DFT results

Q: What does r2SCAN+U give for Y3VO5(OH)3 (P2_1/m, no. 11) (evaluated at temperature T = 300 K)?
A: The C_V per unit volume is 2.63 MJ/(m³ K).

Task: estimate the r²SCAN result for Ba2PbB6O12 (R-3c, no. 167) (evaluated at temperature T = 300 K).
Answer: C_V per unit volume 1.89 MJ/(m³ K)